Calculated properties

Crystal & Space group & Case & Theory & Remark & Result \\
\hline
Ag2InAlTe4 & I-4 & electrons & HSE06+SOC & - & (PF/τ)_max (300 K, abs(S) ≥ 100 μV/K) 1.3 ×10¹⁰ W/(m K² s); (PF/τ)_max (600 K, abs(S) ≥ 100 μV/K) 4.4 ×10¹⁰ W/(m K² s); (PF/τ)_max (900 K, abs(S) ≥ 100 μV/K) 18 ×10¹⁰ W/(m K² s) \\
monoclinic Ag$_{5}$AuF$_{6}$ & C2/m & electron transport & r²SCAN+SOC & The undoped crystal's own electrons and holes change the coefficient by 10 μV/K or more up to 10¹⁸ per cm³ at 600 K and up to 10¹⁹ at 900 K, and the second set's often at heavier doping and lower temperature too. Those values hang on the gap, and on giving electrons and holes the same relaxation time. r2SCAN usually makes a gap too narrow. HSE06 gives these bands a gap of 1.76 eV & largest ratio of power factor to scattering time at 300 K 6.0 ×10¹⁰ W/(m K² s); largest ratio of power factor to scattering time at 600 K 16 ×10¹⁰ W/(m K² s); largest ratio of power factor to scattering time at 900 K 27 ×10¹⁰ W/(m K² s) \\
monoclinic bismuth disulfide & C2/m & valence-band holes & HSE06+SOC & - & largest ratio of power factor to scattering time at 300 K 21 ×10¹⁰ W/(m K² s); largest ratio of power factor to scattering time at 600 K 47 ×10¹⁰ W/(m K² s); largest ratio of power factor to scattering time at 900 K 64 ×10¹⁰ W/(m K² s) \\
chalcopyrite cadmium tin diarsenide & I$\bar{4}$2d & valence-band holes & r²SCAN+SOC & The undoped crystal's own electrons and holes change the coefficient by 10 μV/K or more up to 10¹⁹ per cm³ at 300 K, up to 10¹⁹ at 600 K and up to 10²⁰ at 900 K, and the second set's often at heavier doping and lower temperature too. Those values, of which some even have their sign reversed, hang on the gap, and on giving electrons and holes the same relaxation time. r2SCAN usually makes a gap too narrow. HSE06 gives these bands a gap of 0.25 eV & largest ratio of power factor to scattering time at 300 K 8.1 ×10¹⁰ W/(m K² s); largest ratio of power factor to scattering time at 600 K 29 ×10¹⁰ W/(m K² s); largest ratio of power factor to scattering time at 900 K 54 ×10¹⁰ W/(m K² s) \\
K2Pb(SO4)2 & R-3m & electrons & HSE06+SOC & - & largest ratio of power factor to scattering time at 300 K 11 ×10¹⁰ W/(m K² s); largest ratio of power factor to scattering time at 600 K 12 ×10¹⁰ W/(m K² s); largest ratio of power factor to scattering time at 900 K 10 ×10¹⁰ W/(m K² s) \\
LuMoO4Cl & P-1 & holes & HSE06+SOC & - & largest ratio of power factor to scattering time at 300 K 25 ×10¹⁰ W/(m K² s); largest ratio of power factor to scattering time at 600 K 32 ×10¹⁰ W/(m K² s); largest ratio of power factor to scattering time at 900 K 35 ×10¹⁰ W/(m K² s) \\
monoclinic CaGe$_{2}$O$_{5}$ & - & valence-band holes & r²SCAN+SOC & - & largest ratio of power factor to scattering time at 300 K 15 ×10¹⁰ W/(m K² s); largest ratio of power factor to scattering time at 600 K 23 ×10¹⁰ W/(m K² s); largest ratio of power factor to scattering time at 900 K 25 ×10¹⁰ W/(m K² s) \\
monoclinic Ca$_{3}$Sb$_{4}$Sr$_{2}$ & P2$_{1}$/c & valence-band holes & HSE06+SOC & - & (PF/τ)_max (300 K, abs(S) ≥ 100 μV/K) 8.1 ×10¹⁰ W/(m K² s) \\
tetragonal aluminium orthovanadate & I$\bar{4}$ & valence-band holes & HSE06+SOC & - & largest ratio of power factor to scattering time at 300 K 37 ×10¹⁰ W/(m K² s); largest ratio of power factor to scattering time at 600 K 58 ×10¹⁰ W/(m K² s); largest ratio of power factor to scattering time at 900 K 69 ×10¹⁰ W/(m K² s) \\
dolomite-type B$_{2}$CaO$_{6}$Sn & - & valence-band holes & HSE06+SOC & - & largest ratio of power factor to scattering time at 300 K 26 ×10¹⁰ W/(m K² s); largest ratio of power factor to scattering time at 600 K 40 ×10¹⁰ W/(m K² s); largest ratio of power factor to scattering time at 900 K 43 ×10¹⁰ W/(m K² s) \\
orthorhombic BaCaSb$_{2}$Zn & Cmc2$_{1}$ & valence-band holes & HSE06+SOC & - & (PF/τ)_max (300 K, abs(S) ≥ 100 μV/K) 2.8 ×10¹⁰ W/(m K² s) \\
orthorhombic indium orthoniobate & Pnc2 & electron transport & HSE06+SOC & - & largest ratio of power factor to scattering time at 300 K 22 ×10¹⁰ W/(m K² s); largest ratio of power factor to scattering time at 600 K 30 ×10¹⁰ W/(m K² s); largest ratio of power factor to scattering time at 900 K 30 ×10¹⁰ W/(m K² s) \\
orthorhombic IrSbSe & Pca2$_{1}$ & electron transport & HSE06+SOC & - & largest ratio of power factor to scattering time at 300 K 6.4 ×10¹⁰ W/(m K² s); largest ratio of power factor to scattering time at 600 K 22 ×10¹⁰ W/(m K² s); largest ratio of power factor to scattering time at 900 K 43 ×10¹⁰ W/(m K² s) \\
orthorhombic Hf$_{2}$N$_{4}$SrZn & Cmcm & electron transport & HSE06+SOC & - & largest ratio of power factor to scattering time at 300 K 4.0 ×10¹⁰ W/(m K² s); largest ratio of power factor to scattering time at 600 K 11 ×10¹⁰ W/(m K² s); largest ratio of power factor to scattering time at 900 K 21 ×10¹⁰ W/(m K² s) \\
trigonal ordered Ba$_{1.5}$Ca$_{0.5}$GeO$_{4}$ & P$\bar{3}$m1 & valence-band holes & HSE06+SOC & The holes are so heavy that they may hop rather than move in bands, which the calculation assumes & largest ratio of power factor to scattering time at 300 K 12 ×10¹⁰ W/(m K² s); largest ratio of power factor to scattering time at 600 K 19 ×10¹⁰ W/(m K² s); largest ratio of power factor to scattering time at 900 K 25 ×10¹⁰ W/(m K² s) \\
trigonal C$_{2}$Cs$_{2}$Pt & P$\bar{3}$m1 & electron transport & r²SCAN+SOC & The undoped crystal's own electrons and holes change the coefficient by 10 μV/K or more up to 10¹⁸ per cm³ at 900 K, and the second set's often at heavier doping and lower temperature too. Those values hang on the gap, and on giving electrons and holes the same relaxation time. r2SCAN usually makes a gap too narrow. HSE06 gives these bands a gap of 1.53 eV & (PF/τ)_max (300 K, abs(S) ≥ 100 μV/K) 4.8 ×10¹⁰ W/(m K² s) \\
monoclinic Be$_{3}$K$_{4}$O$_{5}$ & C2/c & electron transport & r²SCAN+SOC & - & largest ratio of power factor to scattering time at 300 K 3.0 ×10¹⁰ W/(m K² s); largest ratio of power factor to scattering time at 600 K 8.0 ×10¹⁰ W/(m K² s); largest ratio of power factor to scattering time at 900 K 16 ×10¹⁰ W/(m K² s) \\
BaSi2 & P4332 & electrons & r²SCAN+SOC & The undoped crystal's own electrons and holes change the coefficient by 10 μV/K or more up to 10¹⁹ per cm³ at 300 K, up to 10²⁰ at 600 K and up to 10²¹ at 900 K, and the second set's often at heavier doping and lower temperature too. Those values, of which some even have their sign reversed, hang on the gap, and on giving electrons and holes the same relaxation time. r2SCAN usually makes a gap too narrow. HSE06 gives these bands a gap of 0.36 eV & largest ratio of power factor to scattering time at 300 K 18 ×10¹⁰ W/(m K² s); largest ratio of power factor to scattering time at 600 K 41 ×10¹⁰ W/(m K² s); largest ratio of power factor to scattering time at 900 K 51 ×10¹⁰ W/(m K² s) \\
MoO2F2 & Pmc21 & holes & r²SCAN+SOC & - & largest ratio of power factor to scattering time at 300 K 10 ×10¹⁰ W/(m K² s); largest ratio of power factor to scattering time at 600 K 19 ×10¹⁰ W/(m K² s); largest ratio of power factor to scattering time at 900 K 26 ×10¹⁰ W/(m K² s) \\
rhombohedral CaO$_{12}$S$_{3}$Ti & R3c & valence-band holes & HSE06+SOC & The holes are so heavy that they may hop rather than move in bands, which the calculation assumes & largest ratio of power factor to scattering time at 300 K 6.8 ×10¹⁰ W/(m K² s); largest ratio of power factor to scattering time at 600 K 5.6 ×10¹⁰ W/(m K² s); largest ratio of power factor to scattering time at 900 K 5.0 ×10¹⁰ W/(m K² s) \\
monoclinic ordered Mg$_{0.5}$Zn$_{0.5}$Te & Cm & electron transport & HSE06+SOC & - & (PF/τ)_max (300 K, abs(S) ≥ 100 μV/K) 1.6 ×10¹⁰ W/(m K² s); (PF/τ)_max (600 K, abs(S) ≥ 100 μV/K) 10 ×10¹⁰ W/(m K² s) \\
monoclinic BiGeTe$_{3}$ & C2/m & valence-band holes & r²SCAN+SOC & The undoped crystal's own electrons and holes change the coefficient by 10 μV/K or more up to 10²⁰ per cm³ at 300 K, up to 10²¹ at 600 K and up to 10²¹ at 900 K, and the second set's often at heavier doping and lower temperature too. Those values, of which some even have their sign reversed, hang on the overlap, and on giving electrons and holes the same relaxation time. r2SCAN can close a real gap. HSE06 gives these bands no gap & largest ratio of power factor to scattering time at 300 K 16 ×10¹⁰ W/(m K² s) \\
monoclinic AgGeNbO$_{5}$ & C2/c & electron transport & HSE06+SOC & - & largest ratio of power factor to scattering time at 300 K 10 ×10¹⁰ W/(m K² s); largest ratio of power factor to scattering time at 600 K 28 ×10¹⁰ W/(m K² s); largest ratio of power factor to scattering time at 900 K 44 ×10¹⁰ W/(m K² s) \\
orthorhombic lunar caustic & - & electron transport & r²SCAN+SOC & - & largest ratio of power factor to scattering time at 300 K 4.2 ×10¹⁰ W/(m K² s); largest ratio of power factor to scattering time at 600 K 9.4 ×10¹⁰ W/(m K² s); largest ratio of power factor to scattering time at 900 K 12 ×10¹⁰ W/(m K² s) \\
monoclinic ordered PbZr$_{0.75}$Ti$_{0.25}$O$_{3}$ & Cm & electron transport & r²SCAN+SOC & - & (PF/τ)_max (300 K, abs(S) ≥ 100 μV/K) 5.4 ×10¹⁰ W/(m K² s) \\
ZnSb2 & P21/c & holes & r²SCAN+SOC & The undoped crystal's own electrons and holes change the coefficient by 10 μV/K or more up to 10¹⁸ per cm³ at 600 K and up to 10¹⁹ at 900 K, and the second set's often at heavier doping and lower temperature too. Those values hang on the gap, and on giving electrons and holes the same relaxation time. r2SCAN usually makes a gap too narrow. HSE06 gives these bands a gap of 0.80 eV & largest ratio of power factor to scattering time at 300 K 8.6 ×10¹⁰ W/(m K² s); largest ratio of power factor to scattering time at 600 K 17 ×10¹⁰ W/(m K² s); largest ratio of power factor to scattering time at 900 K 24 ×10¹⁰ W/(m K² s) \\
orthorhombic O$_{3}$PdSr$_{2}$ & Immm & electron transport & HSE06+SOC & - & largest ratio of power factor to scattering time at 300 K 27 ×10¹⁰ W/(m K² s); largest ratio of power factor to scattering time at 600 K 54 ×10¹⁰ W/(m K² s); largest ratio of power factor to scattering time at 900 K 78 ×10¹⁰ W/(m K² s) \\
monoclinic MgSeO$_{3}$·2H$_{2}$O & P2$_{1}$/c & electron transport & r²SCAN+SOC & - & largest ratio of power factor to scattering time at 300 K 7.0 ×10¹⁰ W/(m K² s); largest ratio of power factor to scattering time at 600 K 15 ×10¹⁰ W/(m K² s); largest ratio of power factor to scattering time at 900 K 18 ×10¹⁰ W/(m K² s) \\
monoclinic CaLaO$_{6}$SbSr & Pc & valence-band holes & r²SCAN+SOC & The holes are so heavy that they may hop rather than move in bands, which the calculation assumes & largest ratio of power factor to scattering time at 300 K 11 ×10¹⁰ W/(m K² s); largest ratio of power factor to scattering time at 600 K 13 ×10¹⁰ W/(m K² s); largest ratio of power factor to scattering time at 900 K 13 ×10¹⁰ W/(m K² s) \\
α-plumbous fluoride & Pnma & electron transport & r²SCAN+SOC & - & (PF/τ)_max (300 K, abs(S) ≥ 100 μV/K) 15 ×10¹⁰ W/(m K² s) \\
NaCdAs & Pnma & holes & HSE06+SOC & - & (PF/τ)_max (600 K, abs(S) ≥ 100 μV/K) 18 ×10¹⁰ W/(m K² s) \\
monoclinic O$_{9}$Pb$_{3}$TiZr$_{2}$ & Cm & valence-band holes & HSE06+SOC & - & largest ratio of power factor to scattering time at 300 K 11 ×10¹⁰ W/(m K² s); largest ratio of power factor to scattering time at 600 K 27 ×10¹⁰ W/(m K² s); largest ratio of power factor to scattering time at 900 K 40 ×10¹⁰ W/(m K² s) \\